DFT results

Calculations on Cu2ZnSiTe2S2 (C2) with HSE06 hybrid DFT yield a net magnetic moment of 0.00 μB per formula unit. With r2SCAN+rVV10, we obtain for InSn3 (P6/mmm) a net magnetic moment of 0.00 μB per formula unit. Calculations on tetragonal Ti4FePt5 (P4/mmm) with r2SCAN meta-GGA yield a net magnetic moment of 0.44 μB per formula unit. With r2SCAN meta-GGA, we obtain for YbNiPF (P4/nmm) a net magnetic moment of 0.00 μB per formula unit. Calculations on orthorhombic LuVFe5Al6 (Imm2) with DFT (PBE) (remark: another spin order may be lower) yield a net magnetic moment of 6.58 μB per formula unit. Calculations on CaTiC (Cmme) with r2SCAN meta-GGA yield a net magnetic moment of 0.00 μB per formula unit. Calculations on tetragonal Fe5Li (P4/mmm) with DFT (PBEsol) (remark: doubtful; another spin order may be lower) yield a net magnetic moment of 6.98 μB per formula unit. Calculations on triclinic BaSrAmHfO6 (P-1) with r2SCAN meta-GGA yield a net magnetic moment of 5.0 μB per formula unit. With r2SCAN+rVV10, we obtain for hexagonal NbFeB (P-62m) a net magnetic moment of 0.35 μB per formula unit. With r2SCAN meta-GGA, we obtain for Fe2Rh6Pd (C2/m) a net magnetic moment of 0.00 μB per formula unit. Calculations on B2 NiMn (Pm-3m) with AM05 yield a net magnetic moment of 4.34 μB per formula unit. Calculations on orthorhombic Cs2BiSb2 (Fmmm) with r2SCAN+rVV10 yield a net magnetic moment of 0.00 μB per formula unit. With HSE06 hybrid DFT, we obtain for rhombohedral Th2O2NF (R3m) a net magnetic moment of 0.00 μB per formula unit. With r2SCAN meta-GGA, we obtain for monoclinic Ni4BeB4 (C2/m) a net magnetic moment of 0.00 μB per formula unit. Calculations on tetragonal Mn2Au3Sb3 (P4/mmm) with r2SCAN+rVV10 yield a net magnetic moment of 0.00 μB per formula unit. Calculations on rhombohedral ZnMnTaVO6 (R3) with r2SCAN meta-GGA yield a net magnetic moment of 0.00 μB per formula unit. With r2SCAN meta-GGA, we obtain for TlAsTe2 (R-3m) a net magnetic moment of 0.00 μB per formula unit. Calculations on orthorhombic La3Co2Ga9 (Immm) with r2SCAN meta-GGA yield a net magnetic moment of 0.00 μB per formula unit. With HSE06 hybrid DFT, we obtain for cubic Rb2ThIrO6 (Fm-3m) a net magnetic moment of 0.00 μB per formula unit. With r2SCAN meta-GGA, we obtain for rhombohedral Ca3Ta4O12F2 (R-3m) a net magnetic moment of 0.00 μB per formula unit. Calculations on orthorhombic CaBiO2Cl (Amm2) with r2SCAN+rVV10 yield a net magnetic moment of 0.00 μB per formula unit. With r2SCAN meta-GGA, we obtain for tetragonal Sc2TaPd9 (P4/mmm) a net magnetic moment of 0.00 μB per formula unit. With r2SCAN meta-GGA, we obtain for rhombohedral AgBiF4 (R-3m) a net magnetic moment of 0.00 μB per formula unit. Calculations on α-disodium molybdate with HSE06 hybrid DFT yield a net magnetic moment of 0.00 μB per formula unit.